Simulation summary

| compound | symmetry | method | calculated onset above band gap [eV] | onset of direct absorption at 10 per μm [eV] | direct absorption at 589 nm [per μm] | efficiency of an ideal solar cell 0.5 μm thick by direct absorption [%] |
|---|---|---|---|---|---|---|
| CrCs4S4 | P42/nmc, no. 137 | r2SCAN+rVV10 shifted to the HSE06 gap | 0.11 | 2.59 | 0.00 | 7.3 |
| Ti3AtCl7 | Cm | r2SCAN+U+rVV10 shifted to the HSE06 gap | 0.08 | 1.29 | 0.42 | 23.7 |
| PaGa2KBr8 | P2/m, no. 10 | r2SCAN+rVV10 shifted to the HSE06 gap | 0.22 | 2.06 | 12 | 21.4 |
| CaBeNbN3 | P21/m | r2SCAN shifted to the HSE06 gap | 0.27 | 2.48 | 1.5 | 19.9 |